Simulation summary

compound  symmetry  theory  result
CuAu-I ordered In$_{0.5}$Ga$_{0.5}$As  -  r²SCAN+rVV10  In RMS displacement per axis at 0 K 0.041 Å; Ga RMS displacement per axis at 0 K 0.044 Å; As RMS displacement per axis at 0 K 0.041 Å
ZrCuKF$_{7}$  Cmcm  DFT (r2SCAN)  K RMS displacement per axis at 0 K 0.077 Å; Cu RMS displacement per axis at 0 K 0.044 Å; Zr RMS displacement per axis at 0 K 0.035 Å; F RMS displacement per axis at 0 K 0.066 Å
RbNH2SO3  Pbca  DFT (r2SCAN)  Rb RMS displacement per axis at 0 K 0.054 Å; N RMS displacement per axis at 0 K 0.071 Å; H RMS displacement per axis at 0 K 0.138 Å; S RMS displacement per axis at 0 K 0.051 Å; O RMS displacement per axis at 0 K 0.075 Å
Ca$_{2}$V$_{2}$O$_{9}$  C2/c  DFT (r2SCAN)  Ca RMS displacement per axis at 0 K 0.052 Å; V RMS displacement per axis at 0 K 0.041 Å; O RMS displacement per axis at 0 K 0.078 Å
Mg$_{2}$GeO$_{4}$ (magnesium orthogermanate)  Imma  DFT (r2SCAN)  Mg RMS displacement per axis at 0 K 0.048 Å; Ge RMS displacement per axis at 0 K 0.033 Å; O RMS displacement per axis at 0 K 0.050 Å
tetragonal Cs3ZnCl5  #140  r²SCAN+rVV10  Cs RMS displacement per axis at 0 K 0.051 Å; Zn RMS displacement per axis at 0 K 0.052 Å; Cl RMS displacement per axis at 0 K 0.069 Å
HfSeS  P3m1  r²SCAN+rVV10  Hf RMS displacement per axis at 0 K 0.034 Å; Se RMS displacement per axis at 0 K 0.040 Å; S RMS displacement per axis at 0 K 0.049 Å
face-centered cubic palladium  -  DFT (r2SCAN)  Pd RMS displacement per axis at 0 K 0.036 Å
Li2O2  Pnma  DFT (r2SCAN)  Li RMS displacement per axis at 0 K 0.082 Å; O RMS displacement per axis at 0 K 0.061 Å
V2MoF8  C2/m  r²SCAN+U  V RMS displacement per axis at 0 K 0.041 Å; Mo RMS displacement per axis at 0 K 0.036 Å; F RMS displacement per axis at 0 K 0.064 Å
Cs2AgSbCl6 double perovskite  Fm-3m  r²SCAN+rVV10  Cs RMS displacement per axis at 0 K 0.055 Å; Ag RMS displacement per axis at 0 K 0.047 Å; Sb RMS displacement per axis at 0 K 0.040 Å; Cl RMS displacement per axis at 0 K 0.074 Å
Mn$_{2}$Rb$_{3}$Br$_{2}$Cl$_{5}$  I4/mmm  r²SCAN+U+rVV10  Rb RMS displacement per axis at 0 K 0.056 Å; Mn RMS displacement per axis at 0 K 0.050 Å; Br RMS displacement per axis at 0 K 0.056 Å; Cl RMS displacement per axis at 0 K 0.064 Å
tetragonal LiCu2AsS4  #121  DFT (r2SCAN)  Li RMS displacement per axis at 0 K 0.095 Å; Cu RMS displacement per axis at 0 K 0.054 Å; As RMS displacement per axis at 0 K 0.040 Å; S RMS displacement per axis at 0 K 0.053 Å
SmKP$_{2}$S$_{6}$  P2$_{1}$  DFT (r2SCAN)  K RMS displacement per axis at 0 K 0.070 Å; Sm RMS displacement per axis at 0 K 0.038 Å; P RMS displacement per axis at 0 K 0.048 Å; S RMS displacement per axis at 0 K 0.057 Å
PdFe$_{2}$MgO$_{6}$  R3  r²SCAN+U  Mg RMS displacement per axis at 0 K 0.049 Å; Fe RMS displacement per axis at 0 K 0.038 Å; Pd RMS displacement per axis at 0 K 0.028 Å; O RMS displacement per axis at 0 K 0.052 Å
BiInNi$_{2}$Zr$_{2}$  I$\bar{4}$2d  DFT (r2SCAN)  Zr RMS displacement per axis at 0 K 0.035 Å; Ni RMS displacement per axis at 0 K 0.040 Å; In RMS displacement per axis at 0 K 0.035 Å; Bi RMS displacement per axis at 0 K 0.029 Å